{"compound": "Rb3AlO3", "space_group": "C2/m", "method": "r2SCAN", "pressure derivative of the band gap [meV/GPa]": 127, "computed volume deformation potential of the band gap aV [eV]": -5.16, "computed rate of change of the minimum vertical gap with the natural logarithm of volume [eV]": -5.16, "incompressibility K [GPa]": 40.6}
{"compound": "Al4Sb3As", "space_group": "I-42m", "method": "r2SCAN+rVV10", "average volume per atom [Å³/atom]": 27}
{"compound": "ordered Ba0.5Sr0.5TiN2", "space_group": "P4mm", "method": "r2SCAN", "powder d_eff [pm/V]": 14.0, "d_max for E(2ω) ∥ E(ω) [pm/V]": 25.6, "Miller δ [pm/V]": 0.052}
{"compound": "IrSbSe4", "space_group": "C2/m", "method": "r2SCAN+rVV10", "monolayer ionization potential [eV]": 5.65, "monolayer EA [eV]": 4.68, "monolayer thickness between outermost atomic centers [Å]": 2.99, "interlayer distance in the bulk crystal [Å]": 5.84, "shortest interlayer contact [Å]": 3.56}
{"compound": "Ba2Zr3S8", "space_group": "C2/m", "system": "T = 300 K", "method": "r2SCAN+rVV10", "lattice thermal conductivity [W/m-K]": 2.5, "isotopically pure lattice thermal conductivity [W/m-K]": 2.5, "lattice thermal conductivity κL for 100 nm grains [W/m-K]": 1.6, "lattice thermal diffusivity (D_lat) [mm²/s]": 1.8, "heat capacity at constant volume (Cv) [MJ/(m³ K)]": 1.39, "heat-capacity-weighted anharmonic linewidth-to-frequency ratio in percent": 2.8}
{"compound": "CaRh2Ge2", "space_group": "I4/mmm", "system": "(101) slab, terminated by a half-occupied layer of Ca, with Rh beneath", "method": "r2SCAN", "surface energy per unit area [J/m²]": 1.6}
{"compound": "cubic sodium tetrathiophosphate", "method": "r2SCAN", "ΔEf [eV/atom]": -1.0}
{"compound": "Ni3Sn", "space_group": "Pmmn", "method": "r2SCAN", "K0 [GPa]": 188}
{"compound": "interface between Pb(111) and Ti-terminated CaTiO3(010)", "method": "r2SCAN+rVV10", "interfacial separation [Å]": 2.69}
{"compound": "Cr2Ga3Si", "space_group": "C2/m", "method": "r2SCAN", "ΔEf [eV/atom]": 0.0}
{"compound": "Sr5Mn2N6", "space_group": "C2/c", "method": "r2SCAN", "maximum sphere-projected spin moment [μB]": 1.83, "relative energy of the lowest-lying non-altermagnetic spin structure (lowest altermagnet taken as zero) [meV per magnetic atom]": -13}
{"compound": "Zn3S2Te", "space_group": "I-4m2", "system": "+3.6% (001) biaxial strain", "method": "Stillinger-Weber (force field)", "average volume per atom [Å³/atom]": 23}